Crystal, Symmetry, Case, Theory, Remark, Result
ScCrV2O6, P1, -, r2SCAN+U and HSE06, -, ε_inf 5.04; ionic dielectric constant 9.77; refractive index (RI) 2.25; n_max − n_min 0.068; reflectivity below the band gap 0.147; clamped-ion polarisability 14.3 Å³ per formula unit
MgSeO4, Cmcm, "S on O's site, site 8f at 0 0.24 0.04", r2SCAN with HSE06 band edges, -, ZPL of the conduction-band-to-defect transition (initial charge state +1) 1.97 eV; relaxation energy for electron capture in charge state +1 0.77 eV; average phonon energy for electron capture in charge state +1 71 meV; lower-bound estimate of the Huang–Rhys parameter S for electron trapping in charge state +1 10.9; configuration-coordinate crossing-point barrier for electron capture by the +1 charge state 0.47 eV; emission peak energy for radiative electron capture in charge state +1 1.20 eV
Cu8Ag, Immm, -, DFT-r2SCAN, -, PDOS(EF) of copper 3d orbitals per eV per atom of Cu 0.097; PDOS(EF) of silver 4d orbitals per eV per atom of Ag 0.046
WRuRhPt, Pmmm, -, DFT-r2SCAN, -, average Bader volume of W 13.0 Å³; average Bader volume of Ru 14.1 Å³; average Bader volume of Rh 14.1 Å³; average Bader volume of Pt 16.4 Å³
PuI2, P63mc, -, r2SCAN+rVV10, -, number of 6d electrons per plutonium atom in filled states 2.0; number of 5f electrons per plutonium atom in filled states 5.7; band center ε_5f − EF of occupied Pu states -0.97 eV; number of 5p electrons per iodine atom in filled states 5.1; band center ε_5p − EF of occupied I states -4.29 eV
Er2SeS2, Immm, -, HSE06+D3, -, volume per atom 25.4 Å^3/atom
CsLaSnSe3, P21/m, -, r2SCAN+rVV10, -, number of 5p electrons per cesium atom in filled states 6.0; barycentre of the filled part of the Cs 5p band referenced to the valence band edge Ev -8.56 eV; number of 5d electrons per lanthanum atom in filled states 1.8; number of 4f electrons per lanthanum atom in filled states 0.2; barycentre of the filled part of the La 4f band referenced to the valence band edge Ev -1.30 eV; number of 5s electrons per tin atom in filled states 1.7
LiTcO4·3H2O, P63mc, -, DFT-r2SCAN, signs depend on the cell's orientation, second-order NLO tensor element d31 1.09 pm/V; second-order NLO tensor element d33 0.30 pm/V
glassy 60In2O3·30.4ZnO·9.6SnO2, -, -, r2SCAN+rVV10, a learned potential made the glass, glass-limit thermal conductivity at 300 K from Cahill's formula 0.90 W/mK; high-temperature minimum thermal conductivity (Cahill model) 1.0 W/mK; longitudinal sound velocity 5.00 km s⁻¹; shear wave speed 2.48 km s⁻¹
TiNi14Si, P4/mmm, -, DFT-r2SCAN, -, average net Bader charge per Ti atom 1.42 e; average net Bader charge per Ni atom -0.13 e; average net Bader charge per Si atom 0.40 e
Lu2CdS4, Fd-3m, -, r2SCAN + spin-orbit coupling, -, valence-band ΔSO 0.10 eV; energy separation of the spin-split valence bands 0.00 meV; spin-splitting parameter α of the valence band 0.00 eV Å; CB spin splitting 0.00 meV; spin-splitting parameter α of the conduction band 0.00 eV Å
Ag3AuF12, P-1, -, PBEsol+U, -, "ωLO,max 639 1/cm"
Tl3WF7, R3m, -, DFT-HSE06, -, maximum magnitude of the atomic-sphere moment μ(W) 0.96 Bohr magnetons
Ba2InO3F, P4/nmm, -, DFT-HSE06, without LO-TO splitting, highest optical phonon frequency at Γ 579 1/cm
Cu2CdGeTe2Se2, C2, temp. 300 K, r2SCAN+rVV10, -, intragranular κ_lat along the a axis (grain size 100 nm) 1.7 W/mK; lattice thermal conductivity κL of an individual 100 nm crystallite along the b axis 2.0 W/mK; c-axis lattice thermal conductivity of a single 100 nm grain 2.1 W/mK
TiV2C, Cmcm, -, DFT-r2SCAN, -, volume per atom 11.4 Å^3/atom
Aea2 Si2CN4(100) on I41/a ZrGeO4(001), -, -, r2SCAN+rVV10, -, ideal work of separation (W_sep) 1.79 J/m2; d_min (film–substrate) 1.61 Å; interfacial dipole energy 0.994 eV
glassy 22.7Al2O3-39.3ZrO2-38GeO2 (mol%), -, -, DFT-r2SCAN, a learned potential made the glass, total dielectric constant (electronic + ionic) 11.923
C20H8F12N2O8Ru2, P-1, -, r2SCAN+rVV10 shifted to the HSE06 gap, -, "index of refraction at 589 nm along a principal axis tilted 38° from b 1.59; n (λ = 589 nm, E at 23° to a) 2.00; RI at 589 nm (55° from the c axis) 2.39"
CaAu6Sn, P-1, -, DFT-r2SCAN, -, imaginary dielectric function ε2 (interband only) at 3 eV 7.3; imaginary dielectric function ε2 (interband only) at 5 eV 5.4
ZnGa2STeSe2, P1, -, B3PW91, doubtful: it includes the strain energy of another functional's geometry, ΔH_mix relative to ZnGa2SSe3 (P1) and ZnGa2STe3 (P1) 7.166 meV/atom
NbVCrFe, F-43m, -, r2SCAN + spin-orbit coupling, -, mL(Nb) with spins along the a direction -0.014 Bohr magnetons; mL(V) with spins along the a direction -0.032 Bohr magnetons; mL(Cr) with spins along the a direction -0.008 Bohr magnetons; mL(Fe) with spins along the a direction 0.037 Bohr magnetons
Sr8In2Ge, C2/m, -, DFT-r2SCAN, -, average Bader volume of Sr 28.1 Å³; average Bader volume of In 73.3 Å³; average Bader volume of Ge 65.5 Å³
SnTa2O6, C2/c, "Cl on O's site, site 8f at 0.07 0.08 0.59", r2SCAN with HSE06 band edges, -, emission FWHM at 300 K for hole capture in charge state 0 0.61 eV
ScMnZn4, F-43m, -, DFT-r2SCAN, -, minimum Zn–Zn interatomic distance 2.53 Å; Mn–Zn nearest-neighbor distance 2.97 Å; Sc–Zn nearest-neighbor distance 2.97 Å
ZrSi2-type hafnium disilicide, -, -, DFT-r2SCAN, -, shear elastic modulus 102 GPa; tensile modulus 244 GPa
LaPtCrO6, P-31c, -, DFT-r2SCAN, -, bulk modulus K 151 GPa
RuGe4P4, P1, -, DFT-r2SCAN, -, pressure coefficient of the band gap dE_g/dP 24.6 meV/GPa; calculated change in band gap per unit volumetric strain -2.77 eV; calculated logarithmic volume derivative of the minimum direct bandgap -4.49 eV; inverse volume compressibility 113 GPa
Mg4TiMo3O12, Cm, neutral titanium monovacancy, DFT-r2SCAN, -, change in net spin moment caused by a single vacancy 0.00 Bohr magnetons
ZrNb12N, I4/mmm, spin-orbit: if heavy, r2SCAN with the coupling to phonons, -, "Sommerfeld coefficient γ (r2SCAN, SOC-corrected where applicable) 84.88 mJ/(mol K²)"
SmDyS2I2, Pmm2, -, r2SCAN+rVV10, 4f levels left out, hull distance 22 meV/atom; mass density 5.02 g/cc; formation enthalpy with spin-orbit coupling -2.050 eV/atom
MnGaSe3, Cmc21, -, DFT-HSE06, -, calculated band gap in one spin channel 2.28 eV